* Mg2AuGaSe4 in I-42m, at 6 GPa: r²SCAN+D3(BJ) volume per atom 22.9 Å³/atom
* ZrTiO4 in P2/c: SevenNet-l3i5 (machine-learned potential) volume per atom 11.0 Å³/atom
* BaSiAs2 in No. 122: HSE06+D3 volume per atom 25.4 Å³/atom
* Ga2PAs in No. 8, +3% (010) biaxial strain: r2SCAN volume per atom 22.5 Å³/atom
* Mo3TiSr4O12 in No. 10: r²SCAN+U volume per atom 12.6 Å³/atom
* SnGe2 in No. 12: r2SCAN volume per atom 26.7 Å³/atom
* Sn3Au6Ba2 in No. 189: r2SCAN volume per atom 26.5 Å³/atom
* AlInCu6 in No. 25: r2SCAN volume per atom 12.9 Å³/atom